Computed values

Crystal, Space group, Case, Theory, Result
Pu(BH₄)₂, R-3m, -, r2SCAN, "sizes of spin moments (with spin-orbit coupling, Pu) 4.84 μB; net spin moment (with spin-orbit coupling) 5.87 μB per formula unit"
NiSnSb, Pmn2₁, "(110) surface plane, 8.7 Å film", r2SCAN, mean distance to the nearest neighbour 2.494 Å; distance between the film's outermost nuclei 7.086 Å; shortest distance between two atoms 2.435 Å
Ca7CrN6, Pbcn, -, r2SCAN, energy above hull 36 meV/atom; cohesive energy 4.36 eV/atom; density 3.18 g/cm³
P63/mmc Mg(10-10) on I-42m Cu2ZnGeS4(001), -, -, r2SCAN+rVV10, shortest distance across 2.41 Å; interface dipole -0.954 eV
PdCd₂In, P6₃/mmc, -, r2SCAN, field gradient Vzz (In) 22.5 ×10²¹ V/m²; field gradient's asymmetry (In) 0.00; quadrupole coupling size (In) 420 MHz; highest NQR line (In) 70.0 MHz
SrAu₂S₄, I4₁/a, -, HSE06, electronic permittivity 7.96; refractive index 2.82; birefringence 0.602; reflectance below the gap 0.227; electronic polarisability 26.5 Å³ per formula unit
MgSb2O4, P42/mbc, "interstitial H, in the growth that favours it most", r2SCAN with HSE06 band edges, formation energy with Fermi level in mid gap 0.74 eV
AgSc(SO4)2, C2/m, -, r2SCAN, hydrostatic bulk modulus 21.2 GPa